{"formula": "MgNiSiO4 olivine", "xc": "r²SCAN+U", "bulk/shear modulus ratio": 1.81, "longitudinal wave velocity [km s⁻¹]": 7.85, "sound velocity vT (shear mode) [km s⁻¹]": 4.43, "Debye velocity [km s⁻¹]": 4.93, "Debye temperature θD [K]": 675, "κL,min [W/m·K]": 2.0}
{"formula": "Al5 La2 Pt4", "sg": "Fmmm", "xc": "r2SCAN", "remark": "metallic, and in good metals electrons carry most of the heat", "bulk/shear modulus ratio": 2.37, "longitudinal wave velocity [km s⁻¹]": 4.56, "sound velocity vT (shear mode) [km s⁻¹]": 2.37, "Debye velocity [km s⁻¹]": 2.66, "Debye temperature θD [K]": 294, "κL,min [W/m·K]": 0.72}
{"formula": "Ga1 Ge3 Pt4 Y2", "sg": "P-4m2", "xc": "r2SCAN", "remark": "metallic, and in good metals electrons carry most of the heat", "bulk/shear modulus ratio": 7.32, "longitudinal wave velocity [km s⁻¹]": 3.92, "sound velocity vT (shear mode) [km s⁻¹]": 1.33, "Debye velocity [km s⁻¹]": 1.51, "Debye temperature θD [K]": 171, "κL,min [W/m·K]": 0.53}
{"formula": "NiRhBi2", "sg": "P-3m1", "xc": "r2SCAN", "remark": "metallic, and in good metals electrons carry most of the heat", "bulk/shear modulus ratio": 2.66, "longitudinal wave velocity [km s⁻¹]": 3.76, "sound velocity vT (shear mode) [km s⁻¹]": 1.88, "Debye velocity [km s⁻¹]": 2.11, "Debye temperature θD [K]": 231, "κL,min [W/m·K]": 0.56}
{"formula": "Na2CaHgSb2", "sg": "Pmc21", "xc": "r²SCAN+rVV10", "bulk/shear modulus ratio": 1.87, "longitudinal wave velocity [km s⁻¹]": 3.34, "sound velocity vT (shear mode) [km s⁻¹]": 1.87, "Debye velocity [km s⁻¹]": 2.08, "Debye temperature θD [K]": 206, "κL,min [W/m·K]": 0.43}
{"formula": "Cu3 F2 O2", "sg": "P21/c", "xc": "r2SCAN", "bulk/shear modulus ratio": 2.82, "longitudinal wave velocity [km s⁻¹]": 5.07, "sound velocity vT (shear mode) [km s⁻¹]": 2.49, "Debye velocity [km s⁻¹]": 2.80, "Debye temperature θD [K]": 370, "κL,min [W/m·K]": 1.1}
{"formula": "In1 Ru1 Sc1", "sg": "I4mm", "xc": "r2SCAN", "bulk/shear modulus ratio": 1.82, "longitudinal wave velocity [km s⁻¹]": 5.20, "sound velocity vT (shear mode) [km s⁻¹]": 2.93, "Debye velocity [km s⁻¹]": 3.26, "Debye temperature θD [K]": 369, "κL,min [W/m·K]": 0.89}
{"formula": "Ga4 Pd1 Pt1 Y2", "sg": "Amm2", "xc": "r2SCAN", "remark": "metallic, and in good metals electrons carry most of the heat", "bulk/shear modulus ratio": 1.94, "longitudinal wave velocity [km s⁻¹]": 4.69, "sound velocity vT (shear mode) [km s⁻¹]": 2.59, "Debye velocity [km s⁻¹]": 2.89, "Debye temperature θD [K]": 327, "κL,min [W/m·K]": 0.79}
{"formula": "Ag1 Al1 Hg2 S4", "sg": "I-42m", "xc": "r2SCAN", "bulk/shear modulus ratio": 3.75, "longitudinal wave velocity [km s⁻¹]": 3.83, "sound velocity vT (shear mode) [km s⁻¹]": 1.70, "Debye velocity [km s⁻¹]": 1.92, "Debye temperature θD [K]": 199, "κL,min [W/m·K]": 0.49}
{"formula": "La3 Pd1 Zn3", "sg": "Imm2", "xc": "r2SCAN", "remark": "metallic, and in good metals electrons carry most of the heat", "bulk/shear modulus ratio": 4.95, "longitudinal wave velocity [km s⁻¹]": 2.94, "sound velocity vT (shear mode) [km s⁻¹]": 1.17, "Debye velocity [km s⁻¹]": 1.33, "Debye temperature θD [K]": 135, "κL,min [W/m·K]": 0.34}
{"formula": "O6 Sr1 Te1 Ti1", "sg": "P-31c", "xc": "r2SCAN", "bulk/shear modulus ratio": 2.18, "longitudinal wave velocity [km s⁻¹]": 5.91, "sound velocity vT (shear mode) [km s⁻¹]": 3.16, "Debye velocity [km s⁻¹]": 3.52, "Debye temperature θD [K]": 436, "κL,min [W/m·K]": 1.2}
{"formula": "C8H9Cl2NO4", "sg": "P-1", "xc": "r²SCAN+rVV10", "bulk/shear modulus ratio": 1.89, "longitudinal wave velocity [km s⁻¹]": 3.83, "sound velocity vT (shear mode) [km s⁻¹]": 2.14, "Debye velocity [km s⁻¹]": 2.38, "Debye temperature θD [K]": 327, "κL,min [W/m·K]": 0.96}
{"formula": "Cu3 Pd1 Y4", "sg": "Pmm2", "xc": "r2SCAN", "remark": "metallic, and in good metals electrons carry most of the heat", "bulk/shear modulus ratio": 3.50, "longitudinal wave velocity [km s⁻¹]": 4.08, "sound velocity vT (shear mode) [km s⁻¹]": 1.85, "Debye velocity [km s⁻¹]": 2.09, "Debye temperature θD [K]": 223, "κL,min [W/m·K]": 0.56}
{"formula": "Co1 Ga2 Ge1 O6", "sg": "C2/c", "xc": "r²SCAN+U", "bulk/shear modulus ratio": 2.40, "longitudinal wave velocity [km s⁻¹]": 7.09, "sound velocity vT (shear mode) [km s⁻¹]": 3.67, "Debye velocity [km s⁻¹]": 4.10, "Debye temperature θD [K]": 557, "κL,min [W/m·K]": 1.7}
{"formula": "Al3 Ru1 Zr2", "sg": "P63/mmc", "xc": "r2SCAN", "remark": "metallic, and in good metals electrons carry most of the heat", "bulk/shear modulus ratio": 1.56, "longitudinal wave velocity [km s⁻¹]": 6.76, "sound velocity vT (shear mode) [km s⁻¹]": 3.97, "Debye velocity [km s⁻¹]": 4.40, "Debye temperature θD [K]": 509, "κL,min [W/m·K]": 1.2}
{"formula": "F6 In1 Sn1", "sg": "Fm-3m", "xc": "r2SCAN", "remark": "metallic, and in good metals electrons carry most of the heat", "bulk/shear modulus ratio": 2.68, "longitudinal wave velocity [km s⁻¹]": 5.77, "sound velocity vT (shear mode) [km s⁻¹]": 2.88, "Debye velocity [km s⁻¹]": 3.23, "Debye temperature θD [K]": 364, "κL,min [W/m·K]": 0.92}